DFT results

scheelite-type ReRbO₄, (100) plane strained biaxially by +3%, remaining dimensions unchanged by DFT-PBEsol => wavenumber of the lowest-lying optical phonon at the Brillouin zone centre (negative if imaginary) 37.59 cm-1, orientationally averaged electronic relative permittivity ε_r,∞ 2.557, static refractive index n(0) averaged over directions 1.599
Zn₂Hg₂Se₃S (space group C2) by DFT-PBEsol => B_0 60 GPa
Bi₂IrBa (space group Cmcm) by r²SCAN+rVV10 => R(450 nm) 42 %, R(550 nm) 47 %, R(633 nm) 46 %, R(650 nm) 45 %
GeTe₂ (space group I4̄2d) by r²SCAN+rVV10 => net spin moment 0.00 μB/atom
Zn₃Hg₂S₅ (space group R3m), [112̄0] axis strained uniaxially by -1% by DFT (r2SCAN) => V/N 21.9 Å3/atom
Rh₂GeAs (space group Pmn2₁) by DFT (r2SCAN) => real part of the relative permittivity at 633 nm 12, imaginary part of the relative permittivity at 633 nm 22
YHTe (space group P-6m2) by r²SCAN shifted to the HSE06 gap => ordinary refractive index at 589 nm 3.35, c-axis refractive index at 589 nm 3.49
Mn₂Au (001) [I4/mmm] deposited on praseodymium aluminate (011̄2) [R3̄c] by r²SCAN+rVV10 => d_min (film–substrate) 1.88 Å
amorphous In₂₂Ge₁₀Zn₄.₆Hf₁.₉O₆₁.₅ by r²SCAN+rVV10 (remark: a learned potential made the glass) => density 6.299 g cm⁻³, Young's modulus E 98.249 GPa, ⟨CN_cation⟩ 5.220, average bond length d_avg 2.057 Å, ΔE_form -1.874 eV atom⁻¹
AlGaF₄ (space group C2/m) by r²SCAN+rVV10 => E_hull 136 meV atom⁻¹, E_coh 4.84 eV atom⁻¹, density 3.67 g cm⁻³
Ti₇ScO₁₂ (space group Pca2₁) by DFT (r2SCAN) => V/N 10.7 Å3/atom
YV2B6 (space group P6/mmm) by DFT (r2SCAN) => ħω_p (intraband, unscreened) 3.45 eV, minimum principal-axis bare plasma energy ħω_p,min 3.32 eV, lowest plasmon energy 8.65 eV, solar-weighted absorptance of an optically thick sample 49 %, fraction of daylight transmitted by a 10-nm-thick film 24 %, energy width ΔE of the hyperbolic window 0.00 eV